{"compound": "Al2V", "space_group": "P6/mmm", "method": "DFT-PBEsol", "density of states within about 0.2 eV of the Fermi level [states/eV per atom]": 0.929, "mean Fermi velocity [10⁵ m/s]": 2.409, "Drude plasma energy (mean over directions) [eV]": 3.716, "Drude plasma energy (in the basal plane) [eV]": 3.677, "Drude plasma energy (along c) [eV]": 3.792, "resistivity times mean free path, ρλ (mean over directions) [10⁻¹⁶ Ω m²]": 11.22}
{"compound": "Se3TeTiW", "system": "two-dimensional crystal", "method": "DFT (r2SCAN)", "density of states within about 0.2 eV of the Fermi level [states/eV per atom]": 0.442}
{"compound": "HfS3", "space_group": "P21/m", "system": "two-dimensional crystal, 2L", "method": "PET-OMat-S+D3(BJ) (machine-learned potential)", "cleavage energy [J/m²]": 0.39}
{"compound": "Ca2Pt2Zn", "space_group": "Cmmm", "method": "DFT (r2SCAN)", "net magnetic moment [μB per atom]": 0.00}
{"compound": "Co2La9N9", "space_group": "I4/mmm", "method": "DFT (r2SCAN)", "volume [Å³ per atom]": 18.1}
{"compound": "MnFeO2", "space_group": "C2/m", "system": "start: r²SCAN", "method": "spin-polarised G0W0 from r²SCAN (with PBEsol+U's spin-orbit coupling added)", "splitting of the conduction edge between the spins by G0W0 from r2SCAN with spin-orbit coupling [eV]": 0.00, "margin from the conduction edge up to the lowest empty d level by G0W0 from r2SCAN with spin-orbit coupling [eV]": 0.77}
{"compound": "B2CLaRh2", "space_group": "I4/mmm", "method": "DFT (r2SCAN)", "formation energy [eV per atom]": -0.69}
{"compound": "Pb2Rh", "space_group": "Fddd", "method": "DFT (r2SCAN)", "bulk modulus [GPa]": 90}
{"compound": "CuAu-ordered AlGaN2", "method": "DFT-PBEsol", "lowest optical phonon at the zone centre (negative if imaginary) [cm⁻¹]": 251.5, "mean lattice thermal conductivity at 300 K [W/(m K)]": 132.2, "lattice thermal conductivity across the c axis at 300 K [W/(m K)]": 144.9, "lattice thermal conductivity along the c axis at 300 K [W/(m K)]": 106.8, "mean lattice thermal conductivity at 300 K with a single isotope of each element [W/(m K)]": 140.9}
{"compound": "K3O14V5", "space_group": "P31m", "method": "DFT (r2SCAN)", "density [g/cm³]": 3.02, "energy above competing phases [meV/atom]": -12, "cohesive energy [eV/atom]": 5.53}
{"compound": "Cu4LaPd", "space_group": "F-43m", "method": "DFT (r2SCAN)", "volume [Å³ per atom]": 15.3}
{"compound": "Li3PSe4", "space_group": "I-42m", "method": "DFT (r2SCAN)", "volume [Å³ per atom]": 23.0}
{"compound": "Ru2TaTi", "space_group": "P4/mmm", "method": "DFT-PBEsol", "remark": "without LO-TO splitting", "highest zone-center phonon frequency [cm⁻¹]": 249}
{"compound": "CsMoO2F3", "space_group": "Imma", "method": "DFT (r2SCAN)", "density [g/cm³]": 4.11, "cohesive energy [eV/atom]": 4.80, "measured": "CsMoO2F3 (phase not stated): density = 4.19 g/cm³ (powder, direct density measurement)"}
{"compound": "Hf2KLaO6", "space_group": "P4/mmm", "method": "PBEsol+D3(BJ)-ATM", "calculated band gap [eV]": 3.46}
{"compound": "scheelite-type AgO4Tc", "space_group": "I41/a", "system": "uniaxial [001] strain of +2%", "method": "DFT (r2SCAN)", "lattice constant a [Å]": 5.249, "lattice constant c [Å]": 11.82, "density [g/cm³]": 5.500, "mean distance to the nearest neighbour [Å]": 1.861, "shortest distance from Ag to its first shell of neighbours [Å]": 2.536, "longest distance from Ag to its first shell of neighbours [Å]": 2.545, "measured": "unstrained AgO4Tc (scheelite, I41/a): a = 5.319, c = 11.875 Å (X-ray diffraction)"}